DFT results

orthorhombic intermetallic ScZnAl (Imma) by r²SCAN → cell volume V (Z = 4) 206.5 Å³
hexagonal barium hafnium nitride (BaHf3N4) (P6_3/mmc) by r²SCAN → cell volume V (16 atoms) 215.2 Å³
orthorhombic intermetallic ZrCoZn (Cmcm) by HISS → cell volume V 180.3 Å³, number of atoms in the cell 12
BaCa2Al2Ga2 (R-3m) by r²SCAN → cell volume V (hexagonal axes) 572.9 Å³, number of formula units Z 3, volume per atom 27.28 Å³
monoclinic yttrium scandium nitride (YSc5N6) (C2/m) by GGA-PBE → cell volume V 288.2 Å³, number of atoms in the cell 24
orthorhombic hafnium zirconium niobium nitride (Hf2Zr2NbN5) (Imm2) by PET-OMAD-S (machine-learned potential) → cell volume V (20 atoms) 227.4 Å³, volume per atom 11.37 Å³
Ag2ZnSiS2Se2 (P1) by MACE-MPA-0 (machine-learned potential) → cell volume V 185.7 Å³, number of atoms in the cell 8, volume per atom 23.21 Å³
rhombohedral I2 Lu2 S1 (R-3m) by r²SCAN → cell volume V (hexagonal axes, Z = 3) 435.6 Å³
monoclinic Ge1 Hf2 O8 Zr1 (P2) by MACE-MPA-0 (machine-learned potential) → cell volume V 162.4 Å³, number of atoms in the cell 12, volume per atom 13.53 Å³
monoclinic iridium nickel titanium silicide (Ir2Ni6TiSi3) (Pm) by GGA-PBEsol → cell volume V (12 atoms) 140.4 Å³
orthorhombic C1 O6 Si2 (C222) by PW91 → cell volume V (Z = 2) 214.0 Å³
cubic vanadium sulfide (VS2) (Fd-3m) by GGA-PBEsol → cell volume V 769.2 Å³, number of formula units Z 16, volume per atom 16.02 Å³
monoclinic C1 Ca1 Mn1 O5 (Cm) by PBE+U → cell volume V 436.2 Å³, number of formula units Z 4
hexagonal titanium nickel arsenide (TiNiAs) (P6_3/mmc) by HSE → cell volume V (6 atoms) 81.17 Å³, volume per atom 13.53 Å³
wurtzite InSb by r²SCAN → cell volume V 140.9 Å³, number of formula units Z 2
tetragonal intermetallic Ca2Au2Pb (P4/mbm) by GGA-PBE → cell volume V (10 atoms) 256.7 Å³, volume per atom 25.67 Å³
CdIn2I2Br2 (C2/m) by r2SCAN+rVV10 → cell volume V (Z = 2) 490.4 Å³
triclinic Bi3 Ga3 Se2 Te4 (P-1) by GGA-PBEsol → cell volume V 337.0 Å³, number of atoms in the cell 12
KSnAs (P3m1) by DFT-LDA → cell volume V (Z = 1) 88.62 Å³
monoclinic B1 Mn2 O4 (P2_1/c) by r2SCAN+U → cell volume V (28 atoms) 288.7 Å³
rhombohedral Br1 Cu1 Sb1 (R-3m) by r2SCAN+rVV10 → cell volume V (hexagonal axes, 18 atoms) 474.3 Å³
hexagonal hafnium niobium nitride (HfNbN2) (P-6m2) by r²SCAN → cell volume V (Z = 1) 44.23 Å³
CuAgZnSnS4 (I-4) by DFT-LDA → cell volume V 323.5 Å³, number of atoms in the cell 16, volume per atom 20.22 Å³
orthorhombic Ba1 O1 S1 Zn1 (Cmcm) by r²SCAN → cell volume V 312.5 Å³, number of formula units Z 4